Compound  Symmetry  Method  ΔE_f [eV/atom]
La2RhIrAl4 intermetallic  No. 38  DFT-r2SCAN  -0.9
Cs2AgCaBr6  P4/mmm  r2SCAN+rVV10  -1.6
potassium bismuth zirconium oxide KBiZr2O6  No. 146  DFT-HSE06  -2.7
Ba4Pt intermetallic  No. 221  MACE-MPA-0 (machine-learned potential)  -0.4
C8H8O14P2Sn4  P21/c  r2SCAN+rVV10  -1.1
cesium lithium antimonide CsLi2Sb  No. 38  DFT-PBEsol  -0.6
Nd6Pd13Zn4 intermetallic  No. 229  DFT-r2SCAN  -0.8
scandium telluride Sc2Te3  No. 148  r2SCAN+rVV10  -1.4
gallium aluminum antimonide GaAl4Sb5  No. 160  r2SCAN+rVV10  -0.2
Cm2Sn2O7  Fd-3m  DFT-r2SCAN  -2.7
Nd3Pt2Al7 intermetallic  No. 166  DFT-r2SCAN  -0.8
Tl2ZrB2O6  No. 166  r2SCAN+rVV10  -2.5